[DFT-PBEsol] cubic perovskite RbTaO₃: unit cell volume (5 atoms) = 65.34 Å³, volume per atom = 13.07 Å³
[DFT-PBEsol] FeCoSi [Pnma]: unit cell volume (Z = 4) = 124.0 Å³
[DFT-r2SCAN] Cr2 N1 Rb1 S2 [P4/mmm]: cell volume = 108.5 Å³, number of formula units Z = 1
[r²SCAN+rVV10] Al3 Ba1 Er1 N4 O3 Si1 [P6₃mc]: unit cell volume (Z = 2) = 321.1 Å³
[DFT-r2SCAN] Br1 Cu6 Ga1 O8 [Fm3̄m]: volume of the unit cell (64 atoms) = 727.7 Å³, volume per atom = 11.37 Å³
[DFT (LDA)] Hf1 O6 Zr2 [Immm]: cell volume V (Z = 2) = 189.5 Å³, volume per atom = 10.53 Å³
[PET-OMat-S+D3(BJ) (machine-learned potential)] alpha-Ga₄GeO₈: cell volume V (Z = 2) = 289.5 Å³
[AM05] N2 Nb1 Ru1 [Pmc2₁]: unit cell volume = 91.50 Å³, number of formula units Z = 2
[r²SCANh] Li1 O6 Os1 Sr3 [R3̄c]: volume of the unit cell (hexagonal axes, Z = 6) = 895.6 Å³, volume per atom = 13.57 Å³
[PET-MAD-S 1.6 (machine-learned potential)] Ag2 Au1 Cu1 Sb2 [P4̄m2]: unit cell volume (Z = 1) = 121.3 Å³, volume per atom = 20.22 Å³
[DFT-PBEsol] BaCu2SiS3Se [P1]: cell volume (8 atoms) = 176.6 Å³
[DFT-r2SCAN] Br2 H4 Mn1 O2 [C2/m] (remark: not the ground state): unit-cell volume (Z = 2) = 264.6 Å³, volume per atom = 14.70 Å³
[DFT-r2SCAN] C1 Cd1 Ti3 [Pm3̄m]: unit-cell volume = 75.28 Å³, number of formula units Z = 1
[SevenNet-0 (machine-learned potential)] Cu2 Se4 Sn1 Tl2 [Fmm2]: volume of the unit cell (36 atoms) = 925.8 Å³
[DFT-r2SCAN] Mn [Fm3̄m]: conventional cell volume = 41.81 Å³, number of atoms in the cell = 4
[BEEF-vdW] Al5 Ru3 [P6̄m2]: volume of the conventional unit cell = 118.6 Å³, number of atoms in the cell = 8